hexagonal CsNaY$_{2}$Se$_{4}$ (No. 187)
functional: HSE06
unit cell volume: 233.1 Å³
number of formula units Z: 1
volume per atom: 29.14 Å³

NaLiTe (P63/mmc)
functional: r²SCAN
unit cell volume (6 atoms): 149.2 Å³
volume per atom: 24.86 Å³

cubic Ba$_{2}$ZnNpO$_{6}$ (No. 225)
functional: r2SCAN+U
unit cell volume: 584.4 Å³
number of atoms in the cell: 40

orthorhombic ordered Cd$_{0.8}$Zn$_{0.2}$Se$_{0.4}$Te$_{0.6}$ (No. 44)
functional: BEEF-vdW
unit cell volume: 663.2 Å³
number of atoms in the cell: 20

Ti3W2VN6 (Amm2)
functional: PET-OMat-S (machine-learned potential)
unit cell volume (24 atoms): 231.3 Å³

triclinic Bi$_{2}$CuInO$_{6}$ (No. 2)
functional: r2SCAN+rVV10
unit cell volume (Z = 4): 518.0 Å³
volume per atom: 12.95 Å³

beta-CdH$_{2}$O$_{2}$
functional: LDA
unit cell volume (5 atoms): 45.73 Å³

monoclinic Mo$_{4}$SeS$_{2}$Te$_{5}$ (No. 8)
functional: LDA
unit cell volume: 522.5 Å³
number of formula units Z: 2

NaBeP (P63/mmc)
functional: HSE06
unit cell volume: 102.3 Å³
number of formula units Z: 2

hexagonal Mg$_{6}$ZnGa$_{2}$ (No. 189)
functional: GGA-PBEsol
unit cell volume (9 atoms): 174.3 Å³
volume per atom: 19.37 Å³

orthorhombic In$_{3}$GaAsPSb$_{2}$ (No. 38)
functional: WC
unit cell volume: 464.8 Å³
number of formula units Z: 2

Hf2AlC MAX phase (P63/mmc)
functional: r²SCAN
remark: doubtful
unit cell volume (8 atoms): 131.9 Å³

hexagonal ordered ScIn$_{0.5}$Ga$_{0.5}$O$_{3}$ (No. 187)
functional: LDA
unit cell volume: 116.8 Å³
number of atoms in the cell: 10

YScInN3 (P2/m)
functional: HSE06
unit cell volume (12 atoms): 153.5 Å³

rhombohedral PbMg$_{4}$SeTe$_{4}$ (No. 160)
functional: r²SCAN
unit cell volume (hexagonal axes, Z = 3): 1030 Å³

hexagonal Zr$_{6}$AuBi$_{2}$ (No. 189)
functional: HSE06
unit cell volume: 205.4 Å³
number of atoms in the cell: 9
volume per atom: 22.82 Å³